Computed values

formula, symmetry, theory, result
RbMn4O8, C2/m, r2SCAN+U, E_above_hull 3 meV per atom; N(EF) 0.25 per eV per atom; unenhanced Sommerfeld coefficient γ 7.8 mJ/(mol K²); density ρ 5.02 g/cm3
BaRuGe2, P21/m, r²SCAN, E_above_hull 115 meV per atom; cohesive energy (E_coh) 4.48 eV atom⁻¹; N(EF) 0.51 per eV per atom; unenhanced Sommerfeld coefficient γ 4.76 mJ/(mol K²); density ρ 7.06 g/cm3
MoGeSi, I4mm, PET-OMAD-S (machine-learned potential), absolute entropy at 298.15 K 73.68 J/(mol K)
Pt2ZrMg3, #26, r²SCAN, E_above_hull 37 meV per atom; cohesive energy (E_coh) 4.48 eV atom⁻¹; N(EF) 0.50 per eV per atom; unenhanced Sommerfeld coefficient γ 7.08 mJ/(mol K²); density ρ 8.22 g/cm3; formation energy E_f calculated with spin–orbit coupling (SOC) -0.763 eV atom⁻¹